First-principles data

* SrTa7O9 [P4/mmm]: OFR2 unit-cell volume 213.3 Å³, number of formula units Z 1